Simulation summary

cubic La2O3 (Ia-3), Hf on La's site, site 8a at 0 0 0, in the growth that favours it most / r2SCAN with HSE06 band edges (remark: further charges may be stable) / formation energy with Fermi level at valence band top (charge +1): -3.52 eV / formation energy with Fermi level at valence band top (charge -1): 6.55 eV
ScTa on amorphous ZrO2 / r2SCAN meta-GGA (remark: a learned potential made the glass; this method failed a lab check: effective work function on HfO₂) / effective work function: 3.67 eV
Ti<sub>3</sub>PdAl<sub>2</sub>C (Fd-3m, no. 227) / r2SCAN meta-GGA / field gradient Vzz (Ti): -5.50 ×10²¹ V/m² / field gradient's asymmetry (Ti): 0.25 / quadrupole coupling size (Ti): 32.9 MHz / highest NQR line (Ti): 7.00 MHz / field gradient Vzz (Pd): 2.85 ×10²¹ V/m² / field gradient's asymmetry (Pd): 0.00
Ga<sub>9</sub>Sb<sub>13</sub> (Amm2, no. 38) / r2SCAN+rVV10 / calculated band gap: 0.5 eV
YNiO<sub>3</sub> (Pnma, no. 62) / r2SCAN+rVV10 / net magnetic moment: 0.2 μB per atom
CeBeH<sub>5</sub> (Imm2, no. 44) / r2SCAN meta-GGA / states at the Fermi level per eV per atom of its element (Ce 5d): 0.066 / states at the Fermi level per eV per atom of its element (Ce 4f): 0.37 / states at the Fermi level per eV per atom of its element (H 1s): 0.004
CrMoO<sub>4</sub> (C2/c, no. 15) / r2SCAN+U shifted to the HSE06 gap / refractive index at long wavelengths: 2.45 / electronic permittivity: 6.02 / refractive index at 589 nm: 2.84 / birefringence at long wavelengths: 0.367 / birefringence at 589 nm: 0.433 / onset of direct absorption at 1 per μm: 2.22 eV
CuHg<sub>2</sub>GaS<sub>4</sub> (I-4, no. 82) / HSE06 hybrid DFT / calculated band gap: 1.0 eV
Ti<sub>4</sub>GaSiC<sub>2</sub> (P-6m2, no. 187) / PET-OMat-S (machine-learned potential) / shear modulus (Hill average): 105.4 GPa / Young's modulus (Hill average): 254.2 GPa / elastic constant C11: 279.3 GPa / elastic constant C12: 78.76 GPa / elastic constant C13: 75.89 GPa / elastic constant C33: 275.7 GPa
Bi2SSeTe (Pm) / r2SCAN+rVV10 / calculated band gap: 0.6 eV
TaWV2S8 (Pmm2) / rVV10 / lowest optical phonon at the zone centre (negative if imaginary): 22.67 cm⁻¹
ScNi4Zn (F-43m), +0.75% biaxial strain in the (001) plane / SG4 / calculated band gap: 0.0 eV
Tl<sub>2</sub>Cu<sub>2</sub>SnS<sub>4</sub> (Ibam, no. 72) / r2SCAN meta-GGA / field gradient Vzz (Sn): 4.56 ×10²¹ V/m² / field gradient's asymmetry (Sn): 0.14 / field gradient Vzz (S): 10.2 ×10²¹ V/m² / field gradient's asymmetry (S): 0.46 / quadrupole coupling size (S): 17.2 MHz / highest NQR line (S): 8.88 MHz
Sb–Te glass (29 at.% Sb and 71 at.% Te) / r2SCAN with HSE06's shift (remark: a learned potential made the glass) / refractive index at 1550 nm: 5.004
MgCd7O8 (P3m1), Mg vacancy, in the growth that favours it most / r2SCAN with HSE06 band edges (remark: further charges may be stable) / formation energy with Fermi level in mid gap: 4.54 eV
KMgCl<sub>3</sub> (P4/mbm, no. 127), holes in the valence band / HSE06 + SOC / Seebeck coefficient at 900 K (doping 1e+18 per cm³): 799 μV/K / Seebeck coefficient at 900 K (doping 1e+19 per cm³): 600 μV/K / Seebeck coefficient at 900 K (doping 1e+20 per cm³): 403 μV/K / Seebeck coefficient at 900 K (doping 1e+21 per cm³): 210 μV/K
C<sub>9</sub>H<sub>16</sub>B<sub>9</sub>CoP<sub>2</sub> (P-1, no. 2) / r2SCAN+rVV10 / electron mass (at 11° from a): 3.4 m_e / electron mass (at 16° from [01−1]): 4.1 m_e / electron mass (at 11° from [1−1−1]): 15 m_e
Ba<sub>4</sub>Ta<sub>2</sub>O<sub>9</sub> (C2/c, no. 15) / HSE06 hybrid DFT / calculated least direct gap: 5.12 eV / calculated band gap with spin-orbit coupling: 4.96 eV / calculated least direct gap with spin-orbit coupling: 5.08 eV
AgZn<sub>4</sub> (Immm, no. 71) / r2SCAN meta-GGA / reflectance (450 nm): 80 % / reflectance (550 nm): 82 % / reflectance (633 nm): 84 % / reflectance (650 nm): 84 %
LaYCu2O2Se2 (P4mm) / r2SCAN meta-GGA / electron Frohlich coupling: 1.04 / electron polaron binding: 38 meV / electron polaron mass: 0.38 m_e / hole Frohlich coupling: 1.82 / hole polaron binding: 67 meV / hole polaron mass: 1.2 m_e
D022-Mn3Ga (I4/mmm) / DFT (PBEsol) (remark: not the ground state) / energy relative to the P63/mmc structure: -12.75 meV/atom / Poisson's ratio (Hill average): 0.337 / longitudinal speed of sound in a polycrystal: 5.911 km/s / transverse speed of sound in a polycrystal: 2.932 km/s / elastic Debye temperature: 432.9 K
Ag<sub>3</sub>TaTe<sub>4</sub> (P-43m, no. 215), temperature: 300 / Boltzmann equation in r2SCAN+rVV10 / mean lattice thermal conductivity at 300 K by the Boltzmann equation in r2SCAN: 2.20 W/(m K) / lattice thermal conductivity in its worst direction at 300 K by the Boltzmann equation in r2SCAN: 2.20 W/(m K) / ratio of the best direction's lattice thermal conductivity to the worst's at 300 K by the Boltzmann equation in r2SCAN: 1.00 / mean width of the phonons, as a share of their frequency, at 300 K by the Boltzmann equation in r2SCAN: 2.15 % / share of the lattice thermal conductivity that is tunnelling between modes at 300 K by the Boltzmann equation in r2SCAN: 2.34 %
ZnPaMo<sub>2</sub>O<sub>8</sub> (I-4, no. 82) / r2SCAN+U / magnetisation: 0.26 T
TaAu<sub>4</sub> (I4/m, no. 87) / optB88-vdW / lowest optical phonon at the zone centre (negative if imaginary): 74.25 cm⁻¹
VB<sub>2</sub> (R-3m, no. 166) / r2SCAN meta-GGA (remark: without LO-TO splitting) / highest zone-center phonon frequency: 989 cm⁻¹
Ba<sub>3</sub>Au<sub>3</sub>Zn<sub>8</sub> (Immm, no. 71) / r2SCAN meta-GGA / reflectance (450 nm): 50 % / reflectance (550 nm): 51 % / reflectance (633 nm): 57 % / reflectance (650 nm): 57 %
Ba<sub>6</sub>SrCa<sub>2</sub> (P-6m2, no. 187) / r2SCAN meta-GGA / cohesive energy: 2.00 eV/atom / density: 3.02 g/cm³
Li<sub>2</sub>SeO<sub>4</sub>·H<sub>2</sub>O (P2<sub>1</sub>, no. 4) / r2SCAN + SOC / valence spin splitting: 0.00 meV / conduction spin splitting: 0.00 meV
ordered Cd<sub>0.2</sub>Zn<sub>0.8</sub>S (R3m, no. 160), +1.8% [0001]/[11-20] shear strain / DFT (PBEsol) / lowest optical phonon at the zone centre (negative if imaginary): 38.28 cm⁻¹
SiSbTe₃ (R3̄), freestanding sheet, thickness of 2 layers / r2SCAN+D3(BJ) / cleavage energy: 0.3 J/m²
HfSiO4 (I41/amd), P on Si's site next to a vacancy of Hf / r2SCAN meta-GGA (remark: the host may rearrange around P_Si–v_Hf(+2); the host may rearrange around P_Si–v_Hf(+1); P_Si–v_Hf can rearrange into a lower defect) / transition level above valence band (+2/+1): 0.01 eV
MgBe<sub>2</sub>Te<sub>3</sub> (Cc, no. 9) / r2SCAN+rVV10 / elastic constant (C11): 93.7 GPa / elastic constant (C12): 36.4 GPa / elastic constant (C13): 26.3 GPa / elastic constant (C22): 95.5 GPa / elastic constant (C23): 28.6 GPa / elastic constant (C33): 94.1 GPa